DFT results

wurtzite-derived MgGeN$_{2}$ by PBEsol → unit-cell volume 188.7 Å³, number of formula units Z 4, volume per atom 11.79 Å³
tetragonal Ta-Ir-Zn compound Ta$_{2}$Ir$_{3}$Zn$_{2}$ [#139] by r2SCAN → unit-cell volume 208.9 Å³, number of atoms in the cell 14
monoclinic cobalt chromium oxide Co$_{2}$CrO$_{6}$ [#12] by r2SCAN → unit-cell volume (18 atoms) 166.7 Å³
hexagonal barium molybdenum technetium oxide Ba$_{5}$Mo$_{2}$Tc$_{3}$O$_{15}$ [#194] by SCAN → unit-cell volume (50 atoms) 668.5 Å³
rhombohedral lutetium bismuth aluminum oxide LuBiAl$_{2}$O$_{6}$ [#155] by PBE → unit-cell volume (hexagonal axes) 317.6 Å³, number of atoms in the cell 30
monoclinic Sr$_{2}$Sb$_{2}$O$_{2}$Se$_{3}$ [#12] by r2SCAN → unit-cell volume 863.3 Å³, number of formula units Z 4
Mg2SnO4 [I-42d] by PBEsol → unit-cell volume (Z = 4) 369.6 Å³, volume per atom 13.20 Å³
hexagonal lead telluride PbTe [#194] by r2SCAN+rVV10 → unit-cell volume (Z = 4) 275.6 Å³, volume per atom 34.45 Å³
trigonal sodium thorium arsenide Na$_{2}$ThAs$_{2}$ [#164] by HSE06 → unit-cell volume (Z = 1) 131.6 Å³
orthorhombic iron boride FeB [#63] by PET-OMat-S (machine-learned potential) → unit-cell volume 63.74 Å³, number of atoms in the cell 8, volume per atom 7.968 Å³
tetragonal barium gold silver germanide Ba$_{2}$AuAg$_{3}$Ge$_{4}$ [#115] by r2SCAN → unit-cell volume 230.3 Å³, number of formula units Z 1, volume per atom 23.03 Å³
gamma′-Fe4N [Pm-3m] by vdW-DF3-opt2 → unit-cell volume (5 atoms) 52.85 Å³
Sc3GeN [Pm-3m] by PBEsol → unit-cell volume 80.11 Å³, number of atoms in the cell 5, volume per atom 16.02 Å³
hexagonal KGeP [#186] by r2SCAN → unit-cell volume (Z = 2) 150.7 Å³, volume per atom 25.12 Å³
tetragonal Mg-Pd-Cu compound Mg$_{3}$Pd$_{5}$Cu [#107] by r2SCAN → unit-cell volume (18 atoms) 268.7 Å³
orthorhombic Mo-Rh-Pt compound MoRh$_{2}$Pt [#65] by HSE06 → unit-cell volume (8 atoms) 113.6 Å³, volume per atom 14.20 Å³
rhombohedral FePO$_{3}$ [#160] by PBEsol → unit-cell volume (hexagonal axes, Z = 3) 188.1 Å³
Li2Mn3F8 [R-3m] by rev-vdW-DF2 → unit-cell volume (hexagonal axes, Z = 3) 514.7 Å³
cubic Sr-Mg-In compound SrMgIn$_{2}$ [#225] by PBEsol → unit-cell volume (16 atoms) 427.1 Å³
trigonal potassium copper sulfide KCu$_{3}$S$_{2}$ [#164] by LDA (remark: doubtful: it relaxed to a cell whose proportions differ from the given one's by over 8%) → unit-cell volume (Z = 1) 121.6 Å³
triclinic Ni-Cu compound NiCu$_{6}$ [#2] by GFN1-xTB (tight binding) → unit-cell volume (7 atoms) 95.69 Å³, volume per atom 13.67 Å³
monoclinic Zn$_{4}$Ga$_{7}$O$_{4}$N$_{7}$HF [#6] by HSE06+D3 → unit-cell volume 534.2 Å³, number of formula units Z 2
monoclinic titanium nickel silicide TiNi$_{3}$Si$_{2}$ [#12] by HSE06 → unit-cell volume (36 atoms) 439.6 Å³
monoclinic Li$_{2}$PbGeS$_{3}$Se [#8] by PBEsol → unit-cell volume (Z = 2) 335.8 Å³